crystal  space group  method  remark  result
LaGaO3  C2/m  SevenNet-l3i5 (machine-learned potential)  -  cell volume V (Z = 4) 306.4 Å³
La8Ir4Pt  C2/m  DFT (r2SCAN)  -  unit cell volume (Z = 2) 813.5 Å³
Au2SnSb  R3m  DFT (r2SCAN)  -  cell volume (hexagonal axes, 12 atoms) 283.6 Å³
BiCrO3  R-3c  DFT (PBEsol)  not the ground state  cell volume V (hexagonal axes, 30 atoms) 341.4 Å³